Calculated properties

Q: What does DFT (r2SCAN) give for a neutral C vacancy in Fe$_{2}$C (Pnnm) (C-rich)?
A: The formation energy before relaxation is -0.34 eV and the total moment difference (final − initial) is 2.7 Bohr magnetons.

Task: estimate the DFT (r2SCAN) result for a neutral Zn vacancy in Zn3As2O6 (Pbam) (site 8i at 0.07 0.22 0.28, Zn-rich).
Answer: formation energy before relaxation 6.65 eV and total moment difference (final − initial) 2 Bohr magnetons

Task: estimate the r2SCAN+rVV10 result for a neutral P vacancy in CuPt-ordered In$_{2}$AsP (P-rich).
Answer: formation energy before relaxation 3.05 eV and total moment difference (final − initial) 0.9 Bohr magnetons

Task: estimate the DFT (r2SCAN) result for a neutral Sn vacancy in A15 Zr$_{3}$Sn (Sn-rich).
Answer: formation energy before relaxation 4.40 eV

Q: What does DFT (r2SCAN) give for a neutral As vacancy in GaAl3As4 (P-43m) (As-rich)?
A: The formation energy before relaxation is 4.68 eV and the total moment difference (final − initial) is 1 Bohr magnetons.

Task: estimate the DFT (r2SCAN) result for a neutral Co vacancy in CsCl-type HfCo (Co-rich).
Answer: formation energy before relaxation 2.07 eV and total moment difference (final − initial) -2.6 Bohr magnetons

Q: What does DFT (r2SCAN) give for a neutral Cu vacancy in Cu$_{3}$Mg$_{2}$SbO$_{6}$ (R$\bar{3}$c) (Cu-rich)?
A: The formation energy before relaxation is 1.52 eV.

Q: What does DFT (r2SCAN) give for a neutral N vacancy in Ba$_{3}$Ca$_{2}$Si$_{2}$N$_{6}$ (C2/c) (site 8f at 0.17 0.1 0.66, N-rich)?
A: The formation energy before relaxation is 3.67 eV and the total moment difference (final − initial) is 1 Bohr magnetons.

Task: estimate the r2SCAN+rVV10 result for a neutral Sn vacancy in PbSnTe$_{2}$ (R3m) (Sn-rich).
Answer: formation energy before relaxation 0.93 eV and total moment difference (final − initial) 0.0 Bohr magnetons

Task: estimate the DFT (r2SCAN) result for a neutral Sc vacancy in Sc$_{2}$RuAl$_{3}$ (P6$_{3}$/mmc) (Sc-rich).
Answer: formation energy before relaxation 3.30 eV and total moment difference (final − initial) -2.1 Bohr magnetons

Task: estimate the r2SCAN+rVV10 result for a neutral S vacancy in In$_{2}$TeS$_{4}$ (I4/m) (S-rich).
Answer: formation energy before relaxation 2.79 eV and total moment difference (final − initial) 0.0 Bohr magnetons

Task: estimate the r2SCAN+rVV10 result for a neutral Se vacancy in W$_{2}$Se$_{3}$S (P$\bar{6}$m2) (site 2g at 0 0 0.19, Se-rich).
Answer: formation energy before relaxation 3.26 eV and total moment difference (final − initial) 0.0 Bohr magnetons